Calculated properties

r2SCAN run on wurtzite AlSb (P63mc) finished: lowest optical phonon at the zone centre (negative if imaginary) = 51.38 cm⁻¹, mean lattice thermal conductivity at 300 K = 52.56 W/(m K), lattice thermal conductivity across the c axis at 300 K = 53.18 W/(m K), lattice thermal conductivity along the c axis at 300 K = 51.32 W/(m K), mean lattice thermal conductivity at 300 K with a single isotope of each element = 55.17 W/(m K); vs expt.: AlSb (F-43m): thermal conductivity 60 W/(m K) (298 K, undoped); AlSb (sphalerite, F-43m): thermal conductivity 60 W/(m K) (300 K); AlSb (zincblende, F-43m): thermal conductivity 57 W/(m K) (298 K)
r2SCAN run on GaPt₆Ta (P4/mmm) finished: states at Fermi level with spin-orbit coupling = 0.17 per eV per atom